Computed values

Formula; Space group; Theory; Remark; Result
Yb2Pt2Pb; P4/mbm; r2SCAN; -; "cell volume V 221.5 Å³; number of formula units Z 2"
monoclinic AgCuO₂; C2/m, #12; r2SCAN; -; cell volume V (Z = 2) 96.08 Å³
trigonal AgHf₂N₃; P3̄m1, #164; LDA; -; "cell volume V (6 atoms) 72.89 Å³; volume per atom 12.15 Å³"
CuAu-ordered GaSb₀.₅As₀.₅; -; MACE-MPA-0 (machine-learned potential); -; "cell volume V 106.9 Å³; number of atoms in the cell 4; volume per atom 26.72 Å³"
tetragonal TaMo₆; I4/mmm, #139; r2SCAN; -; "cell volume V 223.2 Å³; number of formula units Z 2; volume per atom 15.94 Å³"
AlIn3P3As; Pm; PET-OMAD-S (machine-learned potential); -; "cell volume V 197.5 Å³; number of formula units Z 1"
monoclinic In₅GaSb₆; C2, #5; PBEsol; -; "cell volume V (Z = 2) 805.4 Å³; volume per atom 33.56 Å³"
monoclinic La₂MnRhO₆; C2/m, #12; r2SCAN; -; "cell volume V (20 atoms) 245.0 Å³; volume per atom 12.25 Å³"
monoclinic LaMnO₃; C2/m, #12; r2SCAN; not the ground state; cell volume V (Z = 4) 242.8 Å³
YAg2In4; P4/mmm; r²SCAN+rVV10; -; cell volume V (7 atoms) 159.8 Å³
tetragonal In₂AsN; P4/mmm, #123; HSE06; -; cell volume V (4 atoms) 71.87 Å³
In4SnSb2Se; I-42m; HSE06; -; "cell volume V 544.0 Å³; number of atoms in the cell 16; volume per atom 34.00 Å³"
tetragonal AuSn₂SiAs₃; P4/mmm, #123; r²SCAN+rVV10; -; cell volume V (7 atoms) 162.3 Å³
cubic perovskite BaPbO₃; -; MACE-MPA-0 (machine-learned potential); -; cell volume V (5 atoms) 82.39 Å³
hexagonal TmMgGa; P6̄2m, #189; PBE; -; "cell volume V 197.8 Å³; number of formula units Z 3"
rhombohedral SbIn₃O₆; R3, #146; SevenNet-l3i5+D3(BJ) (machine-learned potential); -; cell volume V (hexagonal axes, Z = 3) 404.5 Å³
triclinic C₆H₁₂Cl₂HgN₄O₃; P1̄, #2; rVV10; -; "cell volume V 589.2 Å³; number of formula units Z 2; volume per atom 10.52 Å³"
cubic RbO₄Cl; F4̄3m, #216; PET-OMat-S (machine-learned potential); -; "cell volume V 478.1 Å³; number of atoms in the cell 24"
tetragonal Co₄Pt₃Sn; P4̄m2, #115; r2SCAN; -; "cell volume V 110.8 Å³; number of formula units Z 1"
Hg4ZnSeTe4; Cm; PBEsol; -; "cell volume V 636.4 Å³; number of formula units Z 2; volume per atom 31.82 Å³"
PtSc2SnO6; R3; PBEsol; -; "cell volume V (hexagonal axes) 363.5 Å³; number of formula units Z 3; volume per atom 12.12 Å³"
LaN; Cmcm; r2SCAN; -; "cell volume V 157.8 Å³; number of formula units Z 4; volume per atom 19.72 Å³"
chalcopyrite CuGaTe₂; -; CHGNet 0.3.0+D3(BJ) (machine-learned potential); doubtful: it relaxed to a cell whose proportions differ from the given one's by over 8%; cell volume V (Z = 4) 419.7 Å³
Sr6PS2Br3; C2/m; r²SCAN+rVV10; -; cell volume V (24 atoms) 699.1 Å³